Calculated properties

r²SCAN+SOC gives p-type conduction in La3YO6 (space group #148) (remark: The holes are so heavy that they may hop rather than move in bands, which the calculation assumes) a maximum PF/τ at 300 K of 8.3 ×10¹⁰ W/(m K² s), a maximum PF/τ at 600 K of 8.1 ×10¹⁰ W/(m K² s) and a maximum PF/τ at 900 K of 8.1 ×10¹⁰ W/(m K² s). r2SCAN meta-GGA gives La2Mo2Si2C (space group #12) an interband ε2 at 3 eV of 15 and an interband ε2 at 5 eV of 9.6. r²SCAN with HSE06 band edges gives a Pd interstitial (Pd_i) in BaPd(PO4)2 (space group #12) (chemical potentials set by the host's decomposition products) (remark: further charges may be stable) a midgap formation energy of 2.71 eV. r²SCAN shifted to the HSE06 gap predicts that Na2In2SiS6 (space group Cc) has a static index of refraction (electronic only) of 2.09, an optical permittivity ε_opt of 4.37, an index of refraction n for 589 nm light of 2.17, a Δn (long-wavelength limit) of 0.051, a refractive-index anisotropy at 589 nm of 0.063 and a constringence of 18. r²SCAN+SOC gives AlSiS (space group #166) (remark: The undoped crystal's own electrons and holes change the coefficient by 10 μV/K or more up to 10¹⁸ per cm³ at 900 K, and the second set's often at heavier doping and lower temperature too. Those values hang on the gap, and on giving electrons and holes the same relaxation time. r2SCAN usually makes a gap too narrow. HSE06 gives these bands a gap of 1.47 eV) an undoped Seebeck coefficient at 600 K in the density-of-states scattering model of 402 μV/K and an undoped Seebeck coefficient at 900 K in the density-of-states scattering model of 328 μV/K. r²SCAN+rVV10 shifted to the HSE06 gap predicts that ScInBr4 (space group C2/m) has a theoretical absorption edge offset above Eg of 0.67 eV, a threshold energy for direct absorption of 10 per micrometer of 3.28 eV, a 589 nm absorption coefficient due to k-conserving transitions of 0.00 per μm and a theoretical maximum power conversion efficiency of a 0.5 μm thick solar cell from direct absorption of 6.2 %. r²SCAN+U and PBEsol+U gives Pu2O2S (space group P-3m1) a wavenumber ν̃ of the most intense IR line of 309 1/cm, an IIR of the strongest band of 1837 km/mol, a total infrared absorption intensity of 4481 km/mol and a maximum polar-mode LO frequency ωLO of 512 1/cm. HSE06+BSE predicts that Sr2TeI2 (space group #164) ((0001) plane strained biaxially by +1%) has a lowest direct exciton binding energy of 0.663 eV, an energy of the first bright exciton of 3.476 eV and an index of refraction n at a wavelength of 589 nm accounting for electron-hole attraction of 2.377. HSE06 hybrid DFT predicts that the (100) surface of CaRu2As2 (space group I4/mmm) (6.2 Å film) (remark: doubtful: it includes the strain energy of another functional's geometry) has a surface energy per unit area of 1.62 J/m2. r2SCAN meta-GGA gives AgH2As3O9 (space group P-1) an E_form of -1.11 eV atom⁻¹. EAM (force field) predicts that PdCu15 (space group #187) has a lowest optical phonon frequency at Γ (imaginary shown as negative) of 56.21 1/cm. r2SCAN meta-GGA predicts that Ta2RuPtSn2 (space group #122) (at a temperature of 300 K) has an a-axis lattice thermal conductivity of 12 W/mK, a κph ∥ b of 12 W/mK and a lattice thermal conductivity along [001] of 12 W/mK. r²SCAN+rVV10 gives Rb2SrNpTe4 (space group #10) an energy above the ground-state hull of 48 meV per atom, an E_coh of 3.75 eV atom⁻¹, a ρ of 5.28 g/cc and a ΔHf (incl. SOC) of -1.443 eV atom⁻¹. PET-OMAD-S (machine-learned potential) predicts that Ti8In2C3N3 (space group #164) has a compression modulus of 172 GPa. r²SCAN+rVV10 gives AgZn2AlTe4 (space group I-42m) a conduction-band effective mass of 0.14 mₑ. r2SCAN meta-GGA predicts that Hf2NiGe (space group #11) has a Ni–Ge nearest-neighbor distance of 2.43 Å and a Hf–Ni nearest-neighbor distance of 2.64 Å. r²SCAN+rVV10 gives AuSbSe3 (space group #12) an elastic constant C44 of 16.6 GPa, an elastic constant C55 of 18.8 GPa, an elastic constant C66 of 9.3 GPa, an elastic constant C15 of 1.6 GPa, an elastic constant C25 of -3.8 GPa and an elastic constant C35 of -19.8 GPa. r2SCAN meta-GGA gives the (310) face of Zn3BeTe4 (space group #215) (remark: perhaps lowered by a distortion) a surface energy per unit area of 0.48 J/m2. r²SCAN+SOC predicts that electron transport in TlTbSe2 (space group #166) has a 600 K Seebeck coefficient when doped to 1e+18 carriers per cubic centimeter of -743 μV/K, a 600 K Seebeck coefficient when doped to 1e+19 carriers per cubic centimeter of -545 μV/K, a 600 K Seebeck coefficient when doped to 1e+20 carriers per cubic centimeter of -348 μV/K and a 600 K Seebeck coefficient when doped to 1e+21 carriers per cubic centimeter of -165 μV/K. HSE06+D3 gives C3S2 (space group Cmce) (at 2 GPa) a lattice parameter along the a axis of 5.936 Å, a cell length b of 5.027 Å, a lattice parameter c of 12.60 Å, a ρ of 1.769 g/cc, a nearest-neighbor distance averaged over all atoms of 1.378 Å and a shortest S–neighbor distance in the first coordination shell of 1.540 Å. r2SCAN meta-GGA gives Yb(CO3)(OH) (space group #19) an energy above the ground-state hull of 0.0 meV per atom, an E_coh of 5.49 eV atom⁻¹, a ρ of 5.95 g/cc and a ΔHf (incl. SOC) of -2.168 eV atom⁻¹. r2SCAN meta-GGA predicts that TaRu5 (space group P-62m) has a lightness in the CIE L*a*b* color space of 87, a colour parameter a* of 0.00, a CIELAB yellow-blue coordinate b* of 2 and a chroma C* of 2. r²SCAN+rVV10 predicts that Sr2MgAu3Sb4 (space group #115) has an Au–Sb nearest-neighbor distance of 2.65 Å, a Mg–Sb nearest-neighbor distance of 2.85 Å and a Sr–Au nearest-neighbor distance of 3.55 Å. r²SCAN with HSE06 band edges gives a W vacancy (V_W) in scheelite-type BaWO4 (space group #88) an unpaired electron count at charge -4 of 0.00 and an unpaired electron count at charge -6 of 0.00.